Formula	Symmetry	System	Theory	Remark	Result
In3Ga2BSb6	P3m1	-	r²SCAN0	doubtful: the run may have ended in a false, metastable or unconverged electronic or spin state	calculated direct band gap 0.577 eV
O3-NaTiS2	R-3m	-	DFT (r2SCAN)	-	optical reflectivity R at 450 nm 24 %; optical reflectivity R at 550 nm 20 %; optical reflectivity R at 633 nm 17 %; optical reflectivity R at 650 nm 16 %
Ba3SrTa2O9	P-3m1	holes	HSE06 with spin–orbit coupling	-	peak relaxation-time-normalized power factor at 300 K 31 ×10¹⁰ W/(m K² s); peak relaxation-time-normalized power factor at 600 K 44 ×10¹⁰ W/(m K² s); peak relaxation-time-normalized power factor at 900 K 48 ×10¹⁰ W/(m K² s)
alpha-quartz SiO2	P3221	P_Si-C_O associate	PBE0	-	binding energy Eb for C_O^- + P_Si^+ → (C_O-P_Si)^0 (positive means attraction) 2.49 eV
BaAs2	Pc	-	r²SCAN with spin–orbit coupling	The undoped crystal's own electrons and holes change the coefficient by 10 μV/K or more up to 10¹⁹ per cm³ at 600 K and up to 10²⁰ at 900 K, and the second set's often at heavier doping and lower temperature too. Those values, of which some even have their sign reversed, hang on the gap, and on giving electrons and holes the same relaxation time. r2SCAN usually makes a gap too narrow. HSE06 gives these bands a gap of 0.82 eV	smallest principal value of intrinsic σ/τ at 300 K 5.8e-05 ×10¹⁸ per Ω m s; smallest principal value of intrinsic σ/τ at 600 K 0.030 ×10¹⁸ per Ω m s; smallest principal value of intrinsic σ/τ at 900 K 0.27 ×10¹⁸ per Ω m s
BaNiRhSn2	I-4m2	-	DFT (r2SCAN)	-	5p-projected electron count per Ba site in the occupied bands 6.0; DOS-weighted average of E − EF over occupied Ba 5p states -13.66 eV; 3d-projected electron count per Ni site in the occupied bands 9.0; DOS-weighted average of E − EF over occupied Ni 3d states -1.64 eV; 4d-projected electron count per Rh site in the occupied bands 8.6; DOS-weighted average of E − EF over occupied Rh 4d states -2.33 eV
TaMo15	Pm-3m	-	DFT (r2SCAN)	-	stiffness matrix element C11 485 GPa; stiffness matrix element C12 160 GPa; stiffness matrix element C44 103 GPa
Sm5V2O12	C2/m	-	r²SCAN+U	4f levels left out	ΔE_hull 20 meV atom⁻¹; density 6.75 g/cc; net magnetic moment excluding 4f moments 0.00 μB per formula unit
Sr2Ga2Al2TeS7	Cm	-1.2% [100] uniaxial strain	r²SCAN0	-	calculated direct band gap 4.720 eV
NbCo6Al5	Cmmm	neutral Co vacancy (next to 6 Al, 6 Co and 2 Nb), 36-atom cell	SOGGA	-	electronic density of states near the Fermi level (within about 0.4 eV) 0.594 states/eV per atom; spin polarisation near the Fermi level 12.80 %; net spin magnetization integrated over the cell 3.398 Bohr magnetons; maximum spin magnetic moment on a single atom 0.352 Bohr magnetons
Rb2CdCl4	I4/mmm	electron carriers	HSE06 with spin–orbit coupling	-	S (600 K, doping 1e+18 cm⁻³) -500 μV K⁻¹; S (600 K, doping 1e+19 cm⁻³) -305 μV K⁻¹; S (600 K, doping 1e+20 cm⁻³) -134 μV K⁻¹
SrZn2GeSi	I4mm	-	DFT (r2SCAN)	-	shear modulus 40.3 GPa; E 101 GPa; Poisson's ratio ν 0.25; density 5.40 g/cc; bulk modulus (K) 67.1 GPa; universal elastic anisotropy (AU) 0.03